Simulation summary

Calculations on Al2O3 (space group C2/m) (at 600 K) with r2SCAN yield a cubic-to-harmonic force ratio in percent at classical thermal displacements of 16, a percentage contribution of four-phonon processes to the scattering of heat-carrying phonons of 4 and a 100 × κC/(κP + κC) of 12.

Calculations on hexagonal Cu1 Sn1 Ti1 (space group P63mc) with r2SCAN yield a logarithmic volume derivative of the magnetic moment of 13.8 and a bulk modulus of 90.9 GPa.

With r2SCAN with HSE06 band edges, we obtain for Bi on Pb's site in Pb2B2O5 (space group P1) (site 1a at 0.75 0.49 0.17, in the growth that favours it most) (remark: further charges may be stable) a charge-state +1 formation energy (EF at the VB maximum) of -1.86 eV, a charge-state 0 formation energy (EF at the VB maximum) of 1.05 eV and a charge-state -1 formation energy (EF at the VB maximum) of 3.98 eV.

With r2SCAN shifted to the HSE06 gap, we obtain for monoclinic Ca2 Li3 O6 Os1 (space group C2/m) a long-wavelength limit of the optical refractive index n∞ of 1.97, an ε∞ of 3.88, an index of refraction at 589 nm of 2.03, a long-wavelength refractive-index anisotropy of 0.053, a birefringence at 589 nm of 0.053 and an Abbe number Vd of 18.

Calculations on trigonal Na1 P2 Rb1 Zn2 (space group P-3m1) with r2SCAN yield a shortest Zn–P distance of 2.34 Å, a shortest Na–Zn distance of 3.13 Å and a shortest Rb–P distance of 3.57 Å.

With r2SCAN, we obtain for tetragonal Pt6 Rh2 Zn1 (space group P42/mnm) a Rh 4d orbital occupancy per atom of 8.3, a centroid of the occupied Rh 4d PDOS (EF = 0) of -2.50 eV, a Pt 5d orbital occupancy per atom of 8.9, a centroid of the occupied Pt 5d PDOS (EF = 0) of -3.48 eV, a Zn 3d orbital occupancy per atom of 10 and a centroid of the occupied Zn 3d PDOS (EF = 0) of -7.07 eV.

With r2SCAN+rVV10, we obtain for monoclinic CuF2·2H2O (space group C2/m) a bulk-to-shear modulus ratio of 2.57, a longitudinal sound velocity of 4.84 km/s, a transverse speed of sound of 2.45 km/s, a Debye-averaged speed of sound of 2.75 km/s, a Debye temperature (ΘD) of 408 K and a minimum lattice thermal conductivity κ_min of 1.3 W/(m·K).

With r2SCAN, we obtain for monoclinic Cu1 Na4 O6 Po1 (space group C2/c) a volume per atom of 12 Å^3/atom.